Simulation summary

With r2SCAN+rVV10, we obtain for C12H14N2O6S (No. 15) an EFG V_zz (N) of -10.4 ×10²¹ V/m², an electric field gradient asymmetry η at the nitrogen nucleus of 0.19, a N NQCC (absolute value) of 5.13 MHz, a max. NQR freq. (N) of 4.10 MHz, an EFG V_zz (S) of -6.52 ×10²¹ V/m² and an electric field gradient asymmetry η at the sulfur nucleus of 0.56.
Calculations on La4Ag2N (C2/m) with DFT-r2SCAN yield an EFG V_zz (Ag) of -8.79 ×10²¹ V/m².
Calculations on TlZnInBr4 (No. 11) with r2SCAN+rVV10 yield an EFG V_zz (Tl) of -7.92 ×10²¹ V/m², an electric field gradient asymmetry η at the thallium nucleus of 0.78, an EFG V_zz (Zn) of 0.93 ×10²¹ V/m², an electric field gradient asymmetry η at the zinc nucleus of 0.64, a Zn NQCC (absolute value) of 2.76 MHz and a max. NQR freq. (Zn) of 0.774 MHz.
With DFT-r2SCAN, we obtain for EuPdIn (P-62m) an EFG V_zz (Eu) of -4.55 ×10²¹ V/m², an electric field gradient asymmetry η at the europium nucleus of 0.90, a Eu NQCC (absolute value) of 99.4 MHz, a max. NQR freq. (Eu) of 26.7 MHz, an EFG V_zz (In) of 0.45 ×10²¹ V/m² and an electric field gradient asymmetry η at the indium nucleus of 0.10.
With DFT-r2SCAN, we obtain for Ta6FeAl (No. 200) an EFG V_zz (Ta) of 25.1 ×10²¹ V/m², an electric field gradient asymmetry η at the tantalum nucleus of 0.55, a Ta NQCC (absolute value) of 1925 MHz, a max. NQR freq. (Ta) of 399 MHz, an EFG V_zz (Fe) of 0.00 ×10²¹ V/m² and an EFG V_zz (Al) of 0.00 ×10²¹ V/m².
Calculations on NbFeAl (No. 189) with DFT-r2SCAN yield an EFG V_zz (Nb) of -4.88 ×10²¹ V/m², an electric field gradient asymmetry η at the niobium nucleus of 0.40, a Nb NQCC (absolute value) of 37.8 MHz, a max. NQR freq. (Nb) of 6.21 MHz, an EFG V_zz (Al) of 1.56 ×10²¹ V/m² and an electric field gradient asymmetry η at the aluminum nucleus of 0.47.
Calculations on TiAu4In (No. 47) with DFT-r2SCAN yield an EFG V_zz (Ti) of 0.92 ×10²¹ V/m², an electric field gradient asymmetry η at the titanium nucleus of 0.74, a Ti NQCC (absolute value) of 5.48 MHz, a max. NQR freq. (Ti) of 1.11 MHz, an EFG V_zz (In) of 0.41 ×10²¹ V/m² and an electric field gradient asymmetry η at the indium nucleus of 0.62.
With r2SCAN+rVV10, we obtain for Ba2CuZn (No. 194) an EFG V_zz (Ba) of -1.83 ×10²¹ V/m², an electric field gradient asymmetry η at the barium nucleus of 0.00, a Ba NQCC (absolute value) of 10.5 MHz, a max. NQR freq. (Ba) of 5.23 MHz, an EFG V_zz (Cu) of 4.92 ×10²¹ V/m² and an electric field gradient asymmetry η at the copper nucleus of 0.00.
Calculations on Y2Pd8As (P4/mmm) with DFT-r2SCAN yield an EFG V_zz (Y) of -0.03 ×10²¹ V/m², an EFG V_zz (As) of 4.08 ×10²¹ V/m², an electric field gradient asymmetry η at the arsenic nucleus of 0.00, an As NQCC (absolute value) of 30.7 MHz and a max. NQR freq. (As) of 15.4 MHz.
With DFT-r2SCAN, we obtain for SrMgAgZn (R3m) an EFG V_zz (Sr) of -4.84 ×10²¹ V/m², an electric field gradient asymmetry η at the strontium nucleus of 0.00, a Sr NQCC (absolute value) of 35.7 MHz, a max. NQR freq. (Sr) of 5.94 MHz, an EFG V_zz (Mg) of 2.57 ×10²¹ V/m² and an electric field gradient asymmetry η at the magnesium nucleus of 0.00.
With DFT-r2SCAN, we obtain for ZrPdAl5 (No. 123) an EFG V_zz (Zr) of -2.75 ×10²¹ V/m², an electric field gradient asymmetry η at the zirconium nucleus of 0.00, a Zr NQCC (absolute value) of 11.7 MHz, a max. NQR freq. (Zr) of 3.51 MHz, an EFG V_zz (Pd) of 2.47 ×10²¹ V/m² and an electric field gradient asymmetry η at the palladium nucleus of 0.00.
With r2SCAN+rVV10, we obtain for Rb3BS3 (P21/c) an EFG V_zz (B) of 2.31 ×10²¹ V/m², an electric field gradient asymmetry η at the boron nucleus of 0.05, a B NQCC (absolute value) of 2.27 MHz and a max. NQR freq. (B) of 1.13 MHz.
With r2SCAN+rVV10, we obtain for La4SbP2Se (P2/m) an EFG V_zz (Sb) of 1.21 ×10²¹ V/m², an electric field gradient asymmetry η at the antimony nucleus of 0.47, a Sb NQCC (absolute value) of 15.8 MHz, a max. NQR freq. (Sb) of 4.57 MHz, an EFG V_zz (Se) of -1.84 ×10²¹ V/m² and an electric field gradient asymmetry η at the selenium nucleus of 0.27.
Calculations on SrIn3 (No. 194) with DFT-r2SCAN yield an EFG V_zz (Sr) of -0.47 ×10²¹ V/m², an electric field gradient asymmetry η at the strontium nucleus of 0.00, a Sr NQCC (absolute value) of 3.47 MHz, a max. NQR freq. (Sr) of 0.578 MHz, an EFG V_zz (In) of 2.49 ×10²¹ V/m² and an electric field gradient asymmetry η at the indium nucleus of 0.64.
With DFT-r2SCAN, we obtain for ZrFeSi (No. 129) an EFG V_zz (Si) of 0.23 ×10²¹ V/m² and an electric field gradient asymmetry η at the silicon nucleus of 0.00.
With r2SCAN+U, we obtain for LaCr(PO4)2 (No. 147) an EFG V_zz (La) of -9.23 ×10²¹ V/m², an electric field gradient asymmetry η at the lanthanum nucleus of 0.00, a La NQCC (absolute value) of 46.0 MHz, a max. NQR freq. (La) of 9.85 MHz, an EFG V_zz (Cr) of -1.38 ×10²¹ V/m² and an electric field gradient asymmetry η at the chromium nucleus of 0.00.